Calculated properties

r2SCAN gives H8K2Mg3 (Cmmm) a total magnetic moment per formula unit of 0.00 μB.